{"formula": "CaMg7Ni16O32", "sg": "I-42m", "xc": "r2SCAN+U", "magnetic moment [μB per atom]": 0.3}
{"formula": "Y3Co8Ga", "sg": "R3m", "xc": "r2SCAN", "states at the Fermi level per eV per atom of its element (Y 4d)": 0.42, "states at the Fermi level per eV per atom of its element (Co 3d)": 1.02, "states at the Fermi level per eV per atom of its element (Ga 4s)": 0.031, "states at the Fermi level per eV per atom of its element (Ga 4p)": 0.58}
{"formula": "CsTlIn2I8", "sg": "R-3", "xc": "r2SCAN+rVV10", "band centre from the valence band top (filled shells, In 5s) [eV]": -5.74, "electrons per atom (filled shells, In 5p)": 1.6, "electrons per atom (filled shells, I 5p)": 5.3, "band centre from the valence band top (filled shells, I 5p) [eV]": -1.29}
{"formula": "K3Ni2O4", "sg": "P21/m", "xc": "r2SCAN + spin-orbit coupling", "magnetic anisotropy constant [MJ/m³]": 0.15, "magnetic anisotropy energy [meV per magnetic atom]": 0.14, "spin magnetisation [T]": 0.08}